formula  symmetry  theory  result
In2TiTa2Se6  C2/m  r²SCAN+rVV10  energy above the ground-state hull 115 meV per atom; atomization energy per atom 4.74 eV per atom; total density of states (TDOS) at EF 0.32 per eV per atom; γ_band 8.2 mJ/(mol K²); density ρ 6.75 g cm⁻³; formation energy per atom including spin-orbit coupling -0.815 eV per atom
Fe7Pt6  R-3m  r2SCAN  energy above the ground-state hull 129 meV per atom; atomization energy per atom 5.33 eV per atom; total density of states (TDOS) at EF 0.52 per eV per atom; γ_band 16.0 mJ/(mol K²); density ρ 14.74 g cm⁻³; formation energy per atom including spin-orbit coupling -0.176 eV per atom
ordered W0.75Mo0.25  P4/mmm  r2SCAN  energy above the ground-state hull 3 meV per atom; atomization energy per atom 7.38 eV per atom; total density of states (TDOS) at EF 0.48 per eV per atom; γ_band 1.12 mJ/(mol K²); density ρ 16.97 g cm⁻³; formation energy per atom including spin-orbit coupling 0.004 eV per atom
YMgPd  P-62m  r2SCAN  energy above the ground-state hull 0.0 meV per atom; atomization energy per atom 4.00 eV per atom; total density of states (TDOS) at EF 0.83 per eV per atom; γ_band 5.85 mJ/(mol K²); density ρ 5.61 g cm⁻³